Simulation summary

rutile SnO2 (space group P42/mnm) was studied in RPBE, where its volume of the conventional unit cell equals 77.52 Å³, its number of formula units Z equals 2 and its volume per atom equals 12.92 Å³. MoRuHfN$_{3}$ (space group No. 107) was studied in DFT (PBEsol), where its unit-cell volume equals 127.6 Å³ and its number of formula units Z equals 2.